Task: estimate the r²SCAN result for ZnTi3O (space group Cmcm).
Answer: shear modulus 97.7 GPa, Young's modulus 243 GPa, Poisson ratio 0.25, density 5.58 g/cm³, hydrostatic bulk modulus 159 GPa and universal anisotropy index 0.22

Q: What does r²SCAN give for BiTlP2S6 (space group P2_1)?
A: The shear modulus is 9.6 GPa, the Young's modulus is 24.5 GPa, the Poisson ratio is 0.27, the density is 4.44 g/cm³, the hydrostatic bulk modulus is 17.3 GPa and the universal anisotropy index is 0.92.

Task: estimate the r²SCAN result for SnIrZr (space group P-62m).
Answer: shear modulus 69.0 GPa, Young's modulus 183 GPa, Poisson ratio 0.32, density 11.5 g/cm³, hydrostatic bulk modulus 171 GPa and universal anisotropy index 0.12

Q: What does r²SCAN give for Mn2TaAl (space group Fm-3m)?
A: The shear modulus is 75.1 GPa, the Young's modulus is 184 GPa, the Poisson ratio is 0.23, the density is 9.10 g/cm³, the hydrostatic bulk modulus is 112 GPa and the universal anisotropy index is 1.1.

Task: estimate the r2SCAN+rVV10 result for PtSbTe (space group P2_13).
Answer: shear modulus 46 GPa and Young's modulus 120 GPa

Q: What does r2SCAN+rVV10 give for SnCd2Ag2Se5 (space group C2/m)?
A: The shear modulus is 29 GPa and the Young's modulus is 78 GPa.

Task: estimate the r²SCAN result for Cu3Co2Y (space group Cmmm).
Answer: shear modulus 54 GPa and Young's modulus 143 GPa

Q: What does r²SCAN give for CrGaBiO6 (space group P4_2nm)?
A: The shear modulus is 79.1 GPa, the Young's modulus is 210 GPa, the Poisson ratio is 0.33, the density is 7.19 g/cm³, the hydrostatic bulk modulus is 200 GPa and the universal anisotropy index is 1.7.